DFT results

## Nb3WC2N2 [P3m1]
SCAN results
cell volume V (8 atoms): 85.11 Å³

## MnCoSn [Cmcm]
DFT-r2SCAN results
volume of the conventional unit cell: 371.8 Å³
number of atoms in the cell: 24

## tetragonal Sr8ZnBi5 [I-4, #82]
r2SCAN+rVV10 results
unit cell volume: 1031 Å³
number of atoms in the cell: 28
volume per atom: 36.83 Å³

## trigonal In2Al2NP3 [P3m1, #156]
DFT-PBEsol results
conventional cell volume (Z = 1): 161.5 Å³

## tetragonal Mn6GeSi [P4/mmm, #123]
PET-OMat-S (machine-learned potential) results
remark: not the ground state
unit cell volume: 95.73 Å³
number of formula units Z: 1

## Ni2Al5Te2 [P-3m1]
r2SCAN+rVV10 results
cell volume: 177.5 Å³
number of formula units Z: 1

## orthorhombic Ca4Zn3Si [Pmm2, #25]
DFT-r2SCAN results
volume of the unit cell (Z = 1): 206.2 Å³

## Zr2Nb3Si4 [P41212]
DFT-r2SCAN results
volume of the conventional unit cell: 600.5 Å³
number of formula units Z: 4